Simulation summary

With r2SCAN meta-GGA, we obtain for Sr6ZrO8 [Fm-3m] a magnetic moment per formula unit of 0.00 μB.

With EV93, we obtain for BaMoF6 [R-3] a total magnetic moment per formula unit of 2.00 μB.